Simulation summary

NbNI in Pmmn was studied in r2SCAN+D3, where its unit cell volume equals 131.9 Å³, its number of formula units Z equals 2 and its volume per atom equals 21.99 Å³. iridium aluminum oxide (IrAlO4) in I41md was studied in r2SCAN meta-GGA, where its unit cell volume (24 atoms) equals 235.1 Å³. Within r2SCAN meta-GGA, Mg3Hg2Se4Te in Imm2 is found to have a unit cell volume (20 atoms) of 575.8 Å³. Cs2SeI6 in Fm-3m was studied in PET-MAD-S 1.6 (machine-learned potential), where its unit cell volume (Z = 4) equals 1570 Å³ and its volume per atom equals 43.60 Å³. hafnium tungsten silicide (HfWSi4) in Amm2 was studied in DFT (PBE), where its unit cell volume (Z = 2) equals 184.0 Å³. Within r2SCAN meta-GGA, lithium calcium neptunium nitride (LiCa2NpN4) in I4/mmm is found to have a unit cell volume of 216.2 Å³ and a number of formula units Z of 2. BaCoZnAl in R3m was studied in DFT (PBEsol), where its unit cell volume (hexagonal axes) equals 264.8 Å³ and its number of formula units Z equals 3. Within DFT (PBEsol), Ni2Ga3 intermetallic in P-3m1 is found to have a unit cell volume of 68.07 Å³, a number of atoms in the cell of 5 and a volume per atom of 13.61 Å³. Pd7In3 intermetallic in C2/m was studied in MACE-MPA-0 (machine-learned potential), where its unit cell volume (Z = 2) equals 337.9 Å³. Within r2SCAN meta-GGA, PdK2ClBr3 in Amm2 is found to have a unit cell volume of 457.9 Å³, a number of formula units Z of 2 and a volume per atom of 32.71 Å³. Cu3O4 in P21/c was studied in r2SCAN+U+rVV10, where its unit cell volume equals 151.2 Å³ and its number of atoms in the cell equals 14. Within HSE06 hybrid DFT, ZrCo5 intermetallic in F-43m is found to have a unit cell volume (24 atoms) of 320.8 Å³.